## Ho2AlSi2 (Immm)
DFT (r2SCAN) results
permittivity at 633 nm (ε1): 6.0
permittivity at 633 nm (ε2): 20

## monoclinic Bi3CrSe6 (P21/m)
r²SCAN+rVV10 results
electrons per atom (filled shells, Bi 6s): 1.9
band centre from the valence band top (filled shells, Bi 6s): -10.81 eV
electrons per atom (filled shells, Bi 6p): 2.3
electrons per atom (filled shells, Cr 3d): 4.7
band centre from the valence band top (filled shells, Cr 3d): -2.33 eV
electrons per atom (filled shells, Se 4p): 4.6

## cubic hafnium tungstate, N_O center, 12b site (0.04, 0.81, 0.82)
hybrid DFT (HSE06) results
transition level above valence band (+3/+2): 2.14 eV
transition level below conduction band (+3/+2): 3.30 eV

## CuInZrSe3 (P21/m)
DFT (r2SCAN) results
electron density of states mass: 1.1 m_e
effective density of conduction states at 300 K: 2.8e+19 per cm³
distance to the next conduction band: 0.11 eV
hole mass: 1.1 m_e
hole density of states mass: 2.7 m_e
effective density of valence states at 300 K: 1.1e+20 per cm³

## hexagonal CaCuP (P63/mmc), Va_Ca center
hybrid DFT (HSE06) results
transition level above valence band (0/-1): 0.01 eV
transition level below conduction band (0/-1): 0.40 eV
transition level above valence band (-1/-2): 0.04 eV
transition level below conduction band (-1/-2): 0.37 eV

## brannerite-type zinc metavanadate, ε_[001] = -2%, uniaxial
DFT-PBEsol results
remark: doubtful
mean electron mass: 1.57 m_e

## L12 FePt3, biaxially strained by -1.6% in the (001) plane
DFT (r2SCAN) results
remark: not the ground state; without LO-TO splitting
top optical phonon: 197 cm-1

## CuBe4BTe6 (C222), interstitial H
r²SCAN+rVV10, against HSE06's band edges results
defect's donor level, below the conduction-band bottom: 1.75 eV
defect's acceptor level, above the valence-band top: 0.28 eV
defect's deepest level, from the nearer band edge: 0.28 eV
formation energy of interstitial H⁺ at the valence-band top: 1.47 eV

## V3Ru4Cu (R-3m)
DFT (r2SCAN) results
unscreened plasma energy of free electrons: 2.44 eV
lowest plasmon: 10.67 eV
sunlight absorbed by an opaque piece: 34 %
daylight through a 10 nm film: 8 %
width of hyperbolic range: 0.00 eV
mean interband ε2 from 800 to 2500 nm: 58

## trigonal MoN3NbZr (P-3m1)
v2-sregTM results
density of states within about 0.4 eV of the Fermi level: 0.409 states/eV per atom

## tetragonal Fr2KCmF6 (I4/m)
r²SCAN shifted to the HSE06 gap results
onset of direct absorption at 1 per μm: 7.72 eV
calculated onset above band gap: 2.07 eV
onset of direct absorption at 10 per μm: 7.84 eV
direct absorption at 589 nm: 0.00 per μm
efficiency of an ideal solar cell 0.5 μm thick by direct absorption: 0.0 %

## Sr6TeSe5 (C2/m)
r²SCAN+rVV10 results
isochoric specific heat at 298 K: 0.278 J/(g K)

## Ca2GeSe4 (Cmmm)
HLE17 results
median energy of the optical transitions: 4.479 eV

## orthorhombic Al3AsBP3 (Pmm2)
DFT (LDA) results
hole mass (harmonic mean over directions): 0.309 m_e
shear modulus (Hill average): 53.08 GPa
Young's modulus (Hill average): 135.0 GPa
Poisson's ratio (Hill average): 0.271
Vickers hardness (empirical estimate): 8.016 GPa

## tetragonal AgBe2GaSe4 (I-42m)
hybrid DFT (HSE06) results
remark: without LO-TO splitting
top optical phonon: 491 cm-1

## monoclinic Ba6CuRh2 (C2/m)
r²SCAN+rVV10 results
energy above hull: 63 meV/atom
cohesive energy: 3.35 eV/atom
density: 4.73 g/cm³

## monolayer GaS on Co(0001)
r²SCAN+rVV10 with HSE06 band edges results
remark: this method failed a lab check: a barrier's change between two contacts, against spectra
electron barrier: 0.635 eV
hole barrier: 2.64 eV

## MgBe2Te3 (Cc), Mg vacancy
hybrid DFT (HSE06) results
remark: further charges may be stable
transition level above valence band (-1/-2): 1.03 eV
transition level below conduction band (-1/-2): 1.72 eV

## trigonal BaBr15Cs2O3Ta6 (P-31c)
r²SCAN+rVV10 results
field gradient Vzz (Cs): 1.51 ×10²¹ V/m²
field gradient's asymmetry (Cs): 0.00
quadrupole coupling size (Cs): 0.125 MHz
highest NQR line (Cs): 0.027 MHz
field gradient Vzz (Ba): 6.79 ×10²¹ V/m²
field gradient's asymmetry (Ba): 0.00

## tetragonal As4CdMgSi2 (I-4), Va_As center, optimal growth conditions for forming the defect
r²SCAN with HSE06 band edges results
formation energy with Fermi level at valence band top (charge +3): 1.99 eV
formation energy with Fermi level at valence band top (charge +2): 2.01 eV
formation energy with Fermi level at valence band top (charge +1): 2.08 eV
formation energy with Fermi level at valence band top (charge 0): 2.73 eV
formation energy with Fermi level at valence band top (charge -1): 3.53 eV
formation energy with Fermi level at valence band top (charge -2): 5.39 eV

## trigonal HgPbSe3Sn (P3m1)
PET-MAD-S 1.6 (machine-learned potential) results
lowest optical phonon at the zone centre (negative if imaginary): 42.00 cm⁻¹

## spinel FeS4Sc2
DFT (r2SCAN) results
mean electron mass: 1.10 m_e

## monoclinic Cu2GeHgS2Se2 (C2)
DFT (r2SCAN) results
bulk modulus: 69 GPa

## cubic IrLaRhY (F-43m)
DFT (r2SCAN) results
permittivity at 633 nm (ε1): -1.6
permittivity at 633 nm (ε2): 15